According to r2SCAN, Y7Ir2Te2 in Imm2 has a longest Ir–X distance (X = first-shell neighbor) of 3.094 Å.
According to PET-OMat-S (machine-learned potential), a selenium-on-iodine substitution (site 1 of 2) in CsI<sub>6</sub>Rb<sub>2</sub>Y in R3, no. 146 (on 1 of 18 sublattice sites) has a substitution energy E<sub>sub</sub> of 1.72 eV.